{"formula": "ZnSnₓGe₁₋ₓP₂ (x = 0.75)", "sg": "I4̄2d, no. 122", "case": "randomly mixed alloy", "xc": "HSE06 hybrid DFT", "gap from the valence-band maximum to the conduction-band edge at zone-boundary k = (0.5, 0.5, 0) [eV]": 1.88, "energy gap E_g from the VBM to the CB valley at k ≈ (0.14, 0, 1) [eV]": 1.93, "energy gap E_g from the VBM to the CB valley at k ≈ (0, 0, 0.66) [eV]": 2.10}
{"formula": "LiZn2AlSe4", "sg": "I-4", "xc": "rSCAN", "hole eff. mass (directional harmonic avg.) [m0]": 0.482}
{"formula": "Al₃Ca₃SbSi₂O₁₄", "sg": "P321, no. 150", "xc": "r²SCAN shifted to the HSE06 gap", "direct absorption onset at α = 1 μm⁻¹ [eV]": 6.22, "calculated energy difference ΔE (absorption onset minus band gap) [eV]": 0.23, "direct absorption onset at α = 10 μm⁻¹ [eV]": 6.80, "direct optical absorption coefficient α at λ = 589 nm [per μm]": 0.00, "ideal solar cell efficiency η (thickness L = 0.5 μm, direct absorption) [%]": 0.0}
{"formula": "CoLi₂O₂F", "sg": "P3̄m1, no. 164", "xc": "r²SCAN+U", "calculated minimum direct energy gap [eV]": 3.06}
{"formula": "PdP₂O₆", "sg": "C2/c, no. 15", "case": "electron carriers", "xc": "r²SCAN with spin–orbit coupling", "Seebeck coefficient S at room temperature and doping concentration 1e+18 cm⁻³ [uV/K]": -691, "Seebeck coefficient S at room temperature and doping concentration 1e+19 cm⁻³ [uV/K]": -493, "Seebeck coefficient S at room temperature and doping concentration 1e+20 cm⁻³ [uV/K]": -297, "Seebeck coefficient S at room temperature and doping concentration 1e+21 cm⁻³ [uV/K]": -120}
{"formula": "YMn2O5", "sg": "Pbam", "case": "neutral Mn vacancy, site 4h at 0.09 0.65 0.5, Mn-rich", "xc": "r²SCAN+U", "ΔM_net [μB]": 3}
{"formula": "LiCrBr4", "sg": "P2/m", "case": "at 300 K", "xc": "r²SCAN+U+rVV10", "frequency at 50% cumulative lattice thermal conductivity for 100 nm grains [cm⁻¹]": 57, "frequency at 90% cumulative lattice thermal conductivity for 100 nm grains [cm⁻¹]": 119}
{"formula": "ZnCdSeTe", "sg": "I2₁2₁2₁, no. 24", "xc": "r2SCAN meta-GGA", "lowest optical phonon frequency at Γ (imaginary shown as negative) [cm⁻¹]": 46.05}
{"formula": "Zn2TeSe", "sg": "P-4m2", "case": "(100) surface, ending in ZnTe over ZnSe, from the bulk band edges", "xc": "HSE06 hybrid DFT", "CBM depth below vacuum [eV]": 3.87}
{"formula": "InZn₂Pd₄Zr", "sg": "P4/mmm, no. 123", "xc": "r2SCAN meta-GGA", "Fermi-level density of states [per eV per atom]": 0.42}
{"formula": "Ir₁₃Fe₃", "sg": "Im3̄m, no. 229", "xc": "r2SCAN meta-GGA", "remark": "the magnetic order is undecided", "magnetic moment per atom [μB per atom]": 0.21}
{"formula": "Ga₂Au₂YSr", "sg": "P3̄m1, no. 164", "xc": "MACE-MPA-0 (machine-learned potential)", "volume per atom [Å3/atom]": 23.5}
{"formula": "BiRbKCsF₆", "sg": "R3, no. 146", "xc": "DFT (PBEsol)", "relative permittivity ε_r (electronic contribution, averaged over directions)": 2.323, "orientationally averaged refractive index in the long-wavelength limit": 1.524, "Δn (n_e − n_o)": -0.016}
{"formula": "CdSiSb₂", "sg": "I4̄2d, no. 122", "xc": "HSE06 hybrid DFT", "calculated electronic band gap [eV]": 0.85}
{"formula": "Al₅Ni₂Nd₃", "sg": "P4/mbm, no. 127", "xc": "r²SCAN+rVV10", "remark": "4f moments left out", "magnetic moment per atom [μB per atom]": 0.00}
{"formula": "Sr2Cu3AlGe4", "sg": "P-4m2", "xc": "r2SCAN meta-GGA", "Sr 4d projected DOS at the Fermi level (states/eV per Sr atom)": 0.23, "Cu 3d projected DOS at the Fermi level (states/eV per Cu atom)": 0.14, "Al 3p projected DOS at the Fermi level (states/eV per Al atom)": 0.077, "Ge 4s projected DOS at the Fermi level (states/eV per Ge atom)": 0.030, "Ge 4p projected DOS at the Fermi level (states/eV per Ge atom)": 0.42}